Computed values

| Crystal | Space group | Functional | Remark | Result |
|---|---|---|---|---|
| As2CoNi | P-3m1 | r2SCAN meta-GGA | - | free-carrier plasma energy without interband screening 5.09 eV; lowest plasmon frequency 8.05 eV; Q_LSP (−ε′/ε″) at 633 nm 0.41; percentage of solar radiation absorbed by an opaque slab 39 %; light transmittance τv of a 10 nm layer 33 %; mean imaginary part of the interband dielectric function from 800 to 2500 nm 37 |
| IrLaOSb | P4/nmm | r2SCAN meta-GGA | metallic, and in good metals electrons carry most of the heat | bulk modulus divided by modulus of rigidity 1.91; longitudinal speed of sound 4.06 km s⁻¹; shear wave velocity 2.25 km s⁻¹; mean sound velocity vm 2.51 km s⁻¹; θD 275 K; minimum lattice thermal conductivity κ_min 0.65 W/m·K |